DFT results

Within PET-OMAD-S (machine-learned potential), MoPd [Pmma] is found to have a cell volume V (Z = 2) of 58.76 Å³ and a volume per atom of 14.69 Å³.

CaMg3O4 [Pm-3m] was studied in DFT (PBE), where its cell volume V equals 87.48 Å³, its number of formula units Z equals 1 and its volume per atom equals 10.94 Å³.

Within r2SCAN meta-GGA, CsHgPd2F8 [P-1] is found to have a cell volume V (Z = 1) of 212.3 Å³.

Within r2SCAN meta-GGA, Sr3Rh8B6 [Fmmm] is found to have a cell volume V (Z = 4) of 950.0 Å³.

Hf2TaNb5S12 [P1] was studied in DFT (PBEsol), where its cell volume V equals 406.6 Å³ and its number of formula units Z equals 1.

Within r²SCAN+rVV10, PbBi2S4 [R-3m] is found to have a cell volume V (hexagonal axes, Z = 3) of 548.9 Å³.

Within r2SCAN meta-GGA, SnSTe [Imma] is found to have a cell volume V (24 atoms) of 686.6 Å³.

Within HSE06 hybrid DFT, Hf3MoRu2 [P4/mmm] is found to have a cell volume V of 103.5 Å³ and a number of formula units Z of 1.

ScAl31N32 [P-43m] was studied in r2SCAN meta-GGA, where its cell volume V equals 675.2 Å³ and its number of formula units Z equals 1.

Within r2SCAN meta-GGA, La3Cu2Ag4 [C2/m] is found to have a cell volume V (18 atoms) of 423.5 Å³ and a volume per atom of 23.53 Å³.

Within r2SCAN meta-GGA, BaLaGaO4 [P2_1/m] is found to have a cell volume V (Z = 2) of 238.7 Å³ and a volume per atom of 17.05 Å³.

AlTiSbO6 [P4_2nm] was studied in r2SCAN meta-GGA, where its cell volume V equals 185.0 Å³, its number of formula units Z equals 2 and its volume per atom equals 10.28 Å³.